First-principles data

V2(PO4)3 (space group P-1, triclinic)
functional: r2SCAN+U
mean on-site interatomic force constant (IFC) for V: 450 N/m
mean on-site interatomic force constant (IFC) for P: 922 N/m
mean on-site interatomic force constant (IFC) for O: 349 N/m

celestine (SrSO4) (space group Pnma), C on O's site, site 4c at 0.41 0.25 0.91
functional: r2SCAN with HSE06 band edges
(+2/+1) CTL above the VBM: 2.64 eV
(+2/+1) CTL below the CBM: 5.45 eV
(+1/0) CTL above the VBM: 2.82 eV
(+1/0) CTL below the CBM: 5.27 eV
(−1/−2) CTL above the VBM: 5.03 eV
(−1/−2) CTL below the CBM: 3.06 eV

Mg4Pd2Sn3 (space group C2/m, monoclinic)
functional: r2SCAN
imaginary part of the dielectric constant due to interband transitions at 0.5 eV: 81
imaginary part of the dielectric constant due to interband transitions at 0.75 eV: 50
imaginary part of the dielectric constant due to interband transitions at 1 eV: 42
imaginary part of the dielectric constant due to interband transitions at 1.25 eV: 27
imaginary part of the dielectric constant due to interband transitions at 1.5 eV: 21
imaginary part of the dielectric constant due to interband transitions at 2 eV: 17

LuNbO4 (space group P2/c)
functional: DD-RSH-CAM
theoretical bandgap energy: 6.17 eV

FePtP6 (space group C2/m, monoclinic)
functional: r2SCAN
V/N: 15.4 A^3/atom

Hf2MnAl (space group P4/mmm, tetragonal)
functional: r2SCAN
theoretical bandgap energy: 0.00 eV

AuCu5Ga2 (space group I4/mmm)
functional: MACE-MPA-0 (machine-learned potential)
formation energy: -0.09 eV per atom

AcGaOS2 (space group Pbcm, orthorhombic)
functional: r2SCAN
electric field gradient (EFG) Vzz at gallium nuclei: -4.77 ×10²¹ V/m²
gallium electric field gradient (EFG) asymmetry parameter: 0.85
magnitude of e²qQ/h at the Ga site: 19.7 MHz
highest-frequency Ga NQR line: 11.0 MHz
electric field gradient (EFG) Vzz at actinium nuclei: -17.5 ×10²¹ V/m²
actinium electric field gradient (EFG) asymmetry parameter: 0.52